[r²SCAN] FeGa2Ni3 in P-3m1, No. 164: shear modulus of elasticity = 36.6 GPa, Young's modulus of elasticity = 103 GPa, negative ratio of transverse to axial strain = 0.41, ρ = 8.77 g/cm³, inverse volume compressibility = 182 GPa, A_U = 77
[r²SCAN] Au2Ga3Mg3Pd in P-62m, No. 189: Pd 4d electron count per atom (filled states) = 9.3, Pd 4d-band center vs. E_F (occupied states) = -3.80 eV, Au 5d electron count per atom (filled states) = 9.7, Au 5d-band center vs. E_F (occupied states) = -5.32 eV, Ga 4s electron count per atom (filled states) = 1.4, Ga 4s-band center vs. E_F (occupied states) = -6.39 eV
[r²SCAN] Al2FeMn in Pmmm, No. 47 (remark: metallic, and in good metals electrons carry most of the heat): bulk/shear modulus ratio = 1.45, longitudinal acoustic velocity = 6.56 km s⁻¹, shear-wave speed c_s = 3.93 km s⁻¹, mean acoustic wave velocity = 4.35 km s⁻¹, T_Debye = 547 K, minimum lattice thermal conductivity = 1.4 W/m·K
[r²SCAN] Co2NiZr8 in C2/m, No. 12: density of states at the Fermi energy = 0.78 per eV per atom